r2SCAN+U run on orthorhombic Co₃NiO₈ (Cmc2₁) finished: electron effective mass m* = 6.10 m_0
DFT (r2SCAN) run on tetragonal BeHgO₂ (I4̄2d) finished: electron effective mass m* = 0.30 m_0